{"formula": "chi-WCo3", "xc": "HISS", "remark": "doubtful: the run may have ended in a false, metastable or unconverged electronic or spin state; other calculations of this phase find no net moment", "magnetic moment per formula unit [μB]": 6.55}